Simulation summary

formula	symmetry	method	result
orthorhombic TlSrI3	Cmcm	r2SCAN + SOC	VB spin splitting 0.00 meV; linear spin-splitting coefficient for holes 0.00 eV Å; spin splitting of the conduction band 0.00 meV; conduction-band spin-splitting constant α 0.00 eV Å
monoclinic C18H17N3S2	P2_1	r2SCAN + SOC	VB spin splitting 0.00 meV; spin splitting of the conduction band 0.00 meV
C16H13BrN2O4S	P-1	r2SCAN + SOC	VB spin splitting 0.00 meV; linear spin-splitting coefficient for holes 0.00 eV Å; spin splitting of the conduction band 0.00 meV; conduction-band spin-splitting constant α 0.00 eV Å
orthorhombic AgHg2AsO4	Pbam	r2SCAN + SOC	VB spin splitting 0.00 meV; linear spin-splitting coefficient for holes 0.00 eV Å; spin splitting of the conduction band 0.00 meV; conduction-band spin-splitting constant α 0.00 eV Å
BaSr8As6	R-3	r2SCAN + SOC	VB spin splitting 0.00 meV; linear spin-splitting coefficient for holes 0.00 eV Å; spin splitting of the conduction band 0.00 meV; conduction-band spin-splitting constant α 0.00 eV Å
Sc11Nb3O24	P1	r2SCAN + SOC	VB spin splitting 0.00 meV; spin splitting of the conduction band 0.00 meV
hexagonal Ba3As2P	P-62m	r2SCAN + SOC	VB spin splitting 0.00 meV; spin splitting of the conduction band 0.00 meV
monoclinic C10H14N2O6S2	P2_1/c	r2SCAN + SOC	VB spin splitting 0.00 meV; linear spin-splitting coefficient for holes 0.00 eV Å; spin splitting of the conduction band 0.00 meV; conduction-band spin-splitting constant α 0.00 eV Å
monoclinic LaSbO4	P2_1/c	r2SCAN + SOC	VB spin splitting 0.00 meV; linear spin-splitting coefficient for holes 0.00 eV Å; spin splitting of the conduction band 0.00 meV; conduction-band spin-splitting constant α 0.00 eV Å
Tl2CuAsCl6	Fm-3m	r2SCAN + SOC	VB spin splitting 0.00 meV; linear spin-splitting coefficient for holes 0.00 eV Å; spin splitting of the conduction band 0.00 meV; conduction-band spin-splitting constant α 0.00 eV Å
Lu6SeO12	R-3	r2SCAN + SOC	VB spin splitting 0.00 meV; linear spin-splitting coefficient for holes 0.00 eV Å; spin splitting of the conduction band 0.00 meV; conduction-band spin-splitting constant α 0.00 eV Å
C17H16N4O2	P-1	r2SCAN + SOC	VB spin splitting 0.00 meV; linear spin-splitting coefficient for holes 0.00 eV Å; spin splitting of the conduction band 0.00 meV; conduction-band spin-splitting constant α 0.00 eV Å
Gd2S3-type Y2O3	-	r2SCAN + SOC	VB spin splitting 0.00 meV; linear spin-splitting coefficient for holes 0.00 eV Å; spin splitting of the conduction band 0.00 meV; conduction-band spin-splitting constant α 0.00 eV Å
SrMg2MoN4	Pmn21	r2SCAN + SOC	VB spin splitting 0.00 meV; spin splitting of the conduction band 0.00 meV
monoclinic C3H6NO5PZn	P2_1/c	r2SCAN + SOC	VB spin splitting 0.00 meV; linear spin-splitting coefficient for holes 0.00 eV Å; spin splitting of the conduction band 0.00 meV; conduction-band spin-splitting constant α 0.00 eV Å
tetragonal PbTeO3	-	r2SCAN + SOC	VB spin splitting 25 meV; spin splitting of the conduction band 58 meV; conduction-band spin-splitting constant α 0.66 eV Å
Ta2FeNiSn2	I-42d	r2SCAN + SOC	VB spin splitting 35 meV; spin splitting of the conduction band 2 meV
orthorhombic Rb3TaTe2Se2	Fmm2	r2SCAN + SOC	VB spin splitting 3 meV; linear spin-splitting coefficient for holes 0.07 eV Å; spin splitting of the conduction band 8 meV; conduction-band spin-splitting constant α 0.20 eV Å
tetragonal Tl2ZnGeSe4	I-42m	r2SCAN + SOC	VB spin splitting 0.00 meV; spin splitting of the conduction band 3 meV; conduction-band spin-splitting constant α 0.14 eV Å
orthorhombic Tl3Al2(PO4)3	Pnma	r2SCAN + SOC	VB spin splitting 0.00 meV; linear spin-splitting coefficient for holes 0.00 eV Å; spin splitting of the conduction band 0.00 meV; conduction-band spin-splitting constant α 0.00 eV Å
rhombohedral Na2ScInBr6	R3	r2SCAN + SOC	VB spin splitting 4 meV; linear spin-splitting coefficient for holes 0.08 eV Å; spin splitting of the conduction band 12 meV; conduction-band spin-splitting constant α 0.09 eV Å
monoclinic TlNF	P2_1/c	r2SCAN + SOC	VB spin splitting 0.00 meV; linear spin-splitting coefficient for holes 0.00 eV Å; spin splitting of the conduction band 0.00 meV; conduction-band spin-splitting constant α 0.00 eV Å
rhombohedral K3La3ZrSe8	R-3m	r2SCAN + SOC	VB spin splitting 0.00 meV; linear spin-splitting coefficient for holes 0.00 eV Å; spin splitting of the conduction band 0.00 meV; conduction-band spin-splitting constant α 0.00 eV Å
BiIrTe	P213	r2SCAN + SOC	VB spin splitting 230 meV; spin splitting of the conduction band 24 meV
monoclinic Sr4BiSe2I	P2/m	r2SCAN + SOC	VB spin splitting 0.00 meV; linear spin-splitting coefficient for holes 0.00 eV Å; spin splitting of the conduction band 0.00 meV; conduction-band spin-splitting constant α 0.00 eV Å
HgPoI	C2/m	r2SCAN + SOC	VB spin splitting 0.00 meV; linear spin-splitting coefficient for holes 0.00 eV Å; spin splitting of the conduction band 0.00 meV; conduction-band spin-splitting constant α 0.00 eV Å
orthorhombic Bi2O2S	Pnnm	r2SCAN + SOC	VB spin splitting 0.00 meV; linear spin-splitting coefficient for holes 0.00 eV Å; spin splitting of the conduction band 0.00 meV; conduction-band spin-splitting constant α 0.00 eV Å
C10H8N6O4Tl2	P21/c	r2SCAN + SOC	VB spin splitting 0.00 meV; linear spin-splitting coefficient for holes 0.00 eV Å; spin splitting of the conduction band 0.00 meV; conduction-band spin-splitting constant α 0.00 eV Å
RbNa3WO5	C2/m	r2SCAN + SOC	VB spin splitting 0.00 meV; linear spin-splitting coefficient for holes 0.00 eV Å; spin splitting of the conduction band 0.00 meV; conduction-band spin-splitting constant α 0.00 eV Å
monoclinic Cs3NaAu2As2	Pm	r2SCAN + SOC	VB spin splitting 54 meV; spin splitting of the conduction band 16 meV; conduction-band spin-splitting constant α 0.39 eV Å
CaSn(CO3)2	R-3	r2SCAN + SOC	VB spin splitting 0.00 meV; linear spin-splitting coefficient for holes 0.00 eV Å; spin splitting of the conduction band 0.00 meV; conduction-band spin-splitting constant α 0.00 eV Å
monoclinic KNbPSe5	C2/m	r2SCAN + SOC	VB spin splitting 0.00 meV; linear spin-splitting coefficient for holes 0.00 eV Å; spin splitting of the conduction band 0.00 meV; conduction-band spin-splitting constant α 0.00 eV Å